Simulation summary

Bi3O2S3 (space group I4/mmm, No. 139) by HSE06 => theoretical least direct gap 0.84 eV
SrSc2ZrS6 (space group P-31m) by HSE06 => theoretical least direct gap 2.77 eV
Ir3Se5I (space group Cm, No. 8) by HSE06 => theoretical least direct gap 1.15 eV
PtNiS2 (space group Pmmm, No. 47) by HSE06 => theoretical least direct gap 1.15 eV
Cd2CaAsP (space group P3m1, No. 156) by HSEsol => theoretical least direct gap 1.23 eV, density 5.44 g/cm³, energy above competing phases 4 meV/atom
NaGdHgF6 (space group P3) by r²SCAN => theoretical least direct gap 4.15 eV
Th2NaN3 (space group Immm, No. 71) by HSE06 => theoretical least direct gap 2.33 eV
YB3O6 (space group P63/m, No. 176) by HSE06 => theoretical least direct gap 6.05 eV